Calculations on Ba3Ga2 [C2/c, no. 15] with r2SCAN meta-GGA yield a volume per atom of 36.9 Å³ per atom.
With r2SCAN meta-GGA, we obtain for La2Ru3Ir [R-3m, no. 166] an Ir 5d orbital occupancy per atom of 7.9 and a centroid of the occupied Ir 5d PDOS (E_F = 0) of -2.51 eV.
With SG4, we obtain for In2Ga3AlP6 [P-4m2] a lowest zone-center optical phonon frequency (negative if imaginary) of 52.29 1/cm.
Calculations on Cl on O's site in GaVO4 [Cmcm] (site 8f at 0 0.24 0.03) with r2SCAN with HSE06 band edges (remark: further charges may be stable) yield a ZPL (h⁺ capture at q = 0) of 2.89 eV, a d_FC (hole capture, initial charge state 0) of 0.93 eV, an average phonon energy for hole capture in charge state 0 of 71 meV, a HR factor S, lower limit (h⁺ capture, charge state 0) of 13.1, a classical nonradiative hole-trapping barrier (defect charge 0 before capture) of 1.04 eV and a peak photon energy emitted if hole capture by the 0 charge state is radiative of 1.97 eV.
With r2SCAN meta-GGA, we obtain for silver tin diselenide [P4/mmm, no. 123] a resistivity × MFP, worst axis of 16.1 ×10⁻¹⁶ Ω m².
Calculations on C12H10FN3O [P2_1, no. 4] with r2SCAN+rVV10 yield a N 2p orbital occupancy per atom of 2.8, a normalized first moment of the occupied N 2p projected density of states about the VBM of -6.44 eV, a F 2p orbital occupancy per atom of 5.2 and a normalized first moment of the occupied F 2p projected density of states about the VBM of -6.62 eV.
With r2SCAN+rVV10, we obtain for Ba5AcS6 [C2/m, no. 12] a reflectance at 450 nm of 14 %, a reflectance at 550 nm of 11 %, a reflectance at 633 nm of 8 % and a reflectance at 650 nm of 8 %.
With r2SCAN meta-GGA, we obtain for AuAl [P-6m2, no. 187] a volume per atom of 18.5 Å³ per atom.
With r2SCAN meta-GGA, we obtain for Ta5Ga2As [Fmmm, no. 69] a N(E_F) with SOC of 0.50 per eV per atom.
With r2SCAN meta-GGA, we obtain for TiVMoMn [F-43m, no. 216] a μ_Ti of -0.29 μB, a μ_V of -1.34 μB, a μ_Mo of 0.52 μB and a μ_Mn of 2.81 μB.
With r2SCAN meta-GGA, we obtain for GaGeO3 [P-31m] a mean Bader basin volume V_Bader of Ga of 6.7 Å^3, a mean Bader basin volume V_Bader of Ge of 12.1 Å^3 and a mean Bader basin volume V_Bader of O of 14.2 Å^3.
Calculations on free carriers (electrons) in monoclinic copper germanium sulfide with r2SCAN with spin–orbit coupling (remark: The undoped crystal's own electrons and holes change the coefficient by 10 μV/K or more up to 10¹⁸ per cm³ at 600 K and up to 10¹⁹ at 900 K, and the second set's often at heavier doping and lower temperature too. Those values hang on the gap, and on giving electrons and holes the same relaxation time. r2SCAN usually makes a gap too narrow. HSE06 gives these bands a gap of 1.20 eV) yield a (PF/τ)_max (300 K, abs(S) ≥ 100 μV/K) of 1.4 ×10¹⁰ W/(m K² s).
Calculations on Cs2PdBr3Cl [Amm2, no. 38] with AM05 (remark: doubtful) yield a conduction-band effective mass of 1.36 mₑ.
Calculations on Co4ZnGa3 [Im-3m, no. 229] with r2SCAN meta-GGA yield a volumetric mass density of 9.06 g/cm³, an energy above the convex hull of competing phases of 14 meV per atom, a cohesive energy of the solid of 3.75 eV/atom and a density of states at the Fermi level of 0.29 per eV per atom.
As measured, Cu0.8Au0.2 (alloy) has a mean surface energy of 1.16 J/m² (1123 K). With PET-OMat-S (machine-learned potential), we obtain for the (110) surface of AuCu4 [I4/m, no. 87] (4.1 Å film) an E_surf of 1.57 J m⁻².
Calculations on YPd9Bi2 [P4/mmm] with r2SCAN meta-GGA yield an intraband plasma frequency of 2.86 eV, an rms Fermi velocity ⟨v_F²⟩^(1/2) of 3.74 ×10⁵ m/s, an interconnect figure of merit ρλ of 25.1 ×10⁻¹⁶ Ω m², a lowest plasma frequency ω_p of 2.16 eV, a maximum Drude plasma frequency of 3.15 eV and a resistivity × MFP along the best axis of 20.4 ×10⁻¹⁶ Ω m².
Calculations on AuPt5 [C2/m, no. 12] (at 16 GPa) with DFT (PBEsol) yield a volume per atom of 14.6 Å³ per atom.
With r2SCAN meta-GGA, we obtain for Eu2Mn5Al12 [R-3m] a N_5d(E_F) of Eu in states/(eV·Eu atom) of 0.44, a N_4f(E_F) of Eu in states/(eV·Eu atom) of 0.38, a N_3d(E_F) of Mn in states/(eV·Mn atom) of 0.74 and a N_3p(E_F) of Al in states/(eV·Al atom) of 0.20.
Calculations on SrAg2ZrCl8 [P-1, no. 2] with r2SCAN+rVV10 yield a volume per atom of 26.1 Å³ per atom.
With r2SCAN+rVV10, we obtain for CrXeF6 [P21/c] a net spin moment of 0.00 Bohr magnetons per atom.
With PBEsol with spin–orbit coupling, we obtain for HfCuSiAs [P4/nmm, no. 129] an ω_p (E ∥ a) of 3.9 eV and a c-axis plasma frequency of 1.9 eV.
With r2SCAN meta-GGA, we obtain for La2Co14B [P4_2/mnm, no. 136] a μ_B of -0.09 μB.
With HSE06 hybrid DFT, we obtain for Ra2CuCl6 [P2_1/c, no. 14] a calculated band-gap energy of 2.91 eV.
Calculations on ScCu3Si2 [Immm] with r2SCAN meta-GGA yield a mean interband ε″ (800–2500 nm) of 26.
With r2SCAN meta-GGA, we obtain for ScTa3N6 [P6322] a volume per atom of 12.7 Å³ per atom.
With r2SCAN+rVV10 with HSE06 band edges, we obtain for SnF3(100) (Fm-3m) deposited on PbSe(100) (Fm-3m) a ΔE_v (SnF3 relative to PbSe) of -3.44 eV.
With HSE06 with spin–orbit coupling, we obtain for GaP/Al0.625Ga0.375As0.25P0.75 on GaP(001) a ΔE_c (Al0.625Ga0.375As0.25P0.75 relative to GaP) of -0.383 eV, a ΔE_v (GaP relative to Al0.625Ga0.375As0.25P0.75) of 0.132 eV, a calculated E_g(GaP) of 2.218 eV and a calculated E_g(Al0.625Ga0.375As0.25P0.75) of 1.968 eV.
Calculations on Mg4Pd2PtAg [R-3m, no. 166] with r2SCAN meta-GGA yield a density of electronic states at ε_F of 0.31 per eV per atom.
Calculations on AgPu4O12 [P-1] with r2SCAN+U yield an E above hull of 125 meV per atom and a volumetric mass density of 7.62 g/cm³.
Calculations on Ti2GeSi [Amm2, no. 38] with r2SCAN meta-GGA yield a phonon energy at which the cumulative resistivity at 77 K reaches 50% of its total of 20 meV.
With r2SCAN meta-GGA, we obtain for Ti3GaC [P2/m] a mean interband ε″ (800–2500 nm) of 24.
With r2SCAN meta-GGA, we obtain for Cs5K3S2Se2 [Cm] (-1.2% uniaxial strain along [100]) a longest S bond length in the first coordination shell of 3.607 Å and an average strain perpendicular to the loading direction of 0.454 %.